Formula  Symmetry  Case  Theory  Remark  Result
V4CP2(0001) slab  No. 189  V6P5 termination above V6C3P  r2SCAN meta-GGA  -  electron work function 4.28 eV
NbV deposited on silica  -  -  r2SCAN with HSE06 band edges  a learned potential made the glass; doubtful  φ_Bp 5.33 eV
NaCu3MnS4  No. 215  -  r2SCAN meta-GGA  -  E_form -0.61 eV atom⁻¹
Ag2HgSeI2  No. 36  -  r2SCAN+rVV10  -  hull distance 7 meV/atom; crystal binding energy relative to isolated atoms 2.37 eV atom⁻¹; ρ 6.52 g/cm³; spin-orbit-corrected formation energy per atom -0.252 eV atom⁻¹